Calculated properties

| Formula | Symmetry | Case | Theory | Remark | Result |
|---|---|---|---|---|---|
| ScTlS2 | R-3m, #166 | - | GGA-PBEsol | - | θ_D from the mean sound velocity 280.7 K |
| La7Sc8ThO24 | Pm | - | HSE06 | - | calculated E_gap 0.00 eV |
| Sc6Pd6CuAl16 | Fm-3m, #225 | - | r²SCAN | - | total magnetic moment per atom 0.00 Bohr magnetons per atom |
| La3BiPO | P21/m, #11 | - | r2SCAN+rVV10 | - | La–O nearest-neighbor distance 2.34 angstrom; La–P nearest-neighbor distance 2.92 angstrom; La–Bi nearest-neighbor distance 3.30 angstrom |
| Hf3ZrO8 | P1, #1 | W substitutional on Zr (W_{Zr}) | the study of a defect in HSE06 (with r2SCAN's lattice and size correction) | - | HSE06 donor charge transition level below the conduction band minimum 2.56 eV; defect acceptor ionization energy E_A − E_V calculated with HSE06 4.63 eV; HSE06 energy separation between the deepest defect level and the nearest band edge 2.86 eV |
| (2 0 -1) Sc3ZrO6 surface | P21/m, #11 | - | r²SCAN | - | specific surface energy 1.42 J/m2 |
| Rb2CeU2Se6 | C2/m, #12 | - | r2SCAN+rVV10 | - | total magnetic moment per atom 0.55 Bohr magnetons per atom |
| RbKC2O2 | Cmcm, #63 | -3% [010] uniaxial strain | GGA-PBEsol | - | volume 16.8 Å3/atom |
| CdCN2 | R-3m, #166 | -1% (0001) biaxial strain | r²SCAN | without LO-TO splitting | highest Γ-point phonon frequency 2052 1/cm |
| C12H12NaO12Y | C2221, #20 | - | r2SCAN+rVV10 | - | volume 10.0 Å3/atom |
| LiSrIBr2 | P21/m, #11 | - | r2SCAN+rVV10 | - | conduction-band effective mass 0.48 mₑ |
| GdY3S6 | P21/m, #11 | 155Gd Mössbauer spectroscopy | r²SCAN | - | Gd isomer shift relative to the SmPd3 source 0.61 mm/s; Gd quadrupole coupling constant -1.64 mm/s; electric field gradient (EFG) V_zz at gadolinium nuclei -3.73 ×10²¹ V/m²; Gd-site field-gradient asymmetry parameter 0.88 |
| K3AuSn4 | Pmmn, #59 | - | r²SCAN | - | bulk modulus B 17 GPa |
| AgGaSnTe4 | I-4, #82 | - | r2SCAN+rVV10 | without LO-TO splitting | highest Γ-point phonon frequency 205 1/cm |
| Zr6IrAs2 | P-62m, #189 | - | r²SCAN | - | absorptive part of the interband relative permittivity at 3 eV 12; absorptive part of the interband relative permittivity at 5 eV 11 |
| Ta6FeAs2 | P-62m, #189 | - | r²SCAN | - | ħω_p 3.14 eV; root mean square (RMS) electron velocity on the Fermi surface 3.16 ×10⁵ m/s; product of electrical resistivity ρ and carrier mean free path λ 16.7 ×10⁻¹⁶ Ω m²; ω_p,min 2.93 eV; largest principal value of ω_p 3.51 eV; resistivity × MFP along the best axis 14.0 ×10⁻¹⁶ Ω m² |
| Rb2Ca2UO6 | C2/m, #12 | - | r2SCAN shifted to the HSE06 gap | - | static index of refraction (electronic only) 1.77; clamped-ion dielectric permittivity ε(∞) 3.13; optical constant n at 589 nm 1.80; static electronic birefringence 0.082; optical anisotropy Δn (589 nm) 0.089; Abbe value 35 |
| Pt2Au2ZrO5 | R3m, #160 | - | r²SCAN | - | ΔE_f -1.13 eV per atom |
| Ca2Ge | Pnma, #62 | hole transport | HSE06 + SOC | - | (S²σ/τ)_max at T = 300 K 5.2 ×10¹⁰ W/(m K² s); (S²σ/τ)_max at T = 600 K 12 ×10¹⁰ W/(m K² s); (S²σ/τ)_max at T = 900 K 17 ×10¹⁰ W/(m K² s) |
| (1 1 0) AlTa2O6 surface | P42/mnm, #136 | - | r²SCAN | - | surface ionization energy 4.56 eV |
| Ca7CuPt2O12 | C2, #5 | - | r²SCAN | - | mean on-site force constant Φ_ii of Ca 126 N/m; mean on-site force constant Φ_ii of Cu 202 N/m; mean on-site force constant Φ_ii of Pt 717 N/m; mean on-site force constant Φ_ii of O 177 N/m |
| MgBeSi2P4 | I-4, #82 | - | r²SCAN | - | Mg RMS displacement per axis at 0 K 0.057 angstrom; Be RMS displacement per axis at 0 K 0.070 angstrom; Si RMS displacement per axis at 0 K 0.048 angstrom; P RMS displacement per axis at 0 K 0.048 angstrom |
| Nb8O3(PO4)(P2O7)7 | P1, #1 | - | r²SCAN | - | modulus of rigidity 38.4 GPa; tensile modulus 90.6 GPa; Poisson's ratio 0.18; theoretical density 3.26 g/cm^3; bulk modulus 46.6 GPa; A^U 0.62 |
| InSBr | P21/c, #14 | - | r2SCAN+rVV10 | - | Bader volume averaged over In sites 15.8 Å3; Bader volume averaged over S sites 29.6 Å3; Bader volume averaged over Br sites 34.3 Å3 |